Simulation summary

r²SCAN run on Eu2ZnGa (Fm-3m) finished: interband ε_2 at 3 eV = 12, interband ε_2 at 5 eV = 5.0
r²SCAN run on Ru2Ir3 (P21/m) finished: interband ε_2 at 3 eV = 28, interband ε_2 at 5 eV = 8.3
r²SCAN run on CaLa3In12 (P4/mmm) finished: interband ε_2 at 0.5 eV = 57, interband ε_2 at 0.75 eV = 49, interband ε_2 at 1 eV = 51, interband ε_2 at 1.25 eV = 44, interband ε_2 at 1.5 eV = 39, interband ε_2 at 2 eV = 20
r²SCAN run on Cu7Se2S2 (Cmmm) finished: interband ε_2 at 3 eV = 6.4, interband ε_2 at 5 eV = 9.0
r2SCAN+rVV10 run on LaPdSb (P63/mmc) finished: interband ε_2 at 0.5 eV = 1.2, interband ε_2 at 0.75 eV = 1.2, interband ε_2 at 1 eV = 5.5, interband ε_2 at 1.25 eV = 20, interband ε_2 at 1.5 eV = 24, interband ε_2 at 2 eV = 18
r²SCAN run on HfNiCuAl (P-3m1) finished: interband ε_2 at 3 eV = 17, interband ε_2 at 5 eV = 10
r2SCAN+rVV10 run on AuGeTe (Pmn21) finished: interband ε_2 at 3 eV = 15, interband ε_2 at 5 eV = 7.1
r²SCAN run on Tb2Al3Si2 (C2/m) finished: interband ε_2 at 0.5 eV = 33, interband ε_2 at 0.75 eV = 32, interband ε_2 at 1 eV = 32, interband ε_2 at 1.25 eV = 30, interband ε_2 at 1.5 eV = 29, interband ε_2 at 2 eV = 27
r²SCAN run on NaBiSn2S4 (Fmm2) finished: interband ε_2 at 0.5 eV = 4.4, interband ε_2 at 0.75 eV = 5.0, interband ε_2 at 1 eV = 6.1, interband ε_2 at 1.25 eV = 8.1, interband ε_2 at 1.5 eV = 9.1, interband ε_2 at 2 eV = 12
r²SCAN run on Sr2Ag4ZnIn3 (P-4m2) finished: interband ε_2 at 0.5 eV = 67, interband ε_2 at 0.75 eV = 46, interband ε_2 at 1 eV = 29, interband ε_2 at 1.25 eV = 24, interband ε_2 at 1.5 eV = 21, interband ε_2 at 2 eV = 9.5
r²SCAN run on Sc2Pd4GaAl (P-3m1) finished: interband ε_2 at 3 eV = 12, interband ε_2 at 5 eV = 6.2
r2SCAN+rVV10 run on YAlC (Cmcm) finished: interband ε_2 at 0.5 eV = 22, interband ε_2 at 0.75 eV = 16, interband ε_2 at 1 eV = 12, interband ε_2 at 1.25 eV = 13, interband ε_2 at 1.5 eV = 12, interband ε_2 at 2 eV = 12